Calculated properties

According to SevenNet-0 (machine-learned potential), ZnCdSiO₄ [No. 74] has a cell volume of 319.5 Å³ and a number of atoms in the cell of 28.
At the HISS level, AgCuBeGeSe₄ [No. 82] shows a unit cell volume of 345.2 Å³, a number of atoms in the cell of 16 and a volume per atom of 21.57 Å³.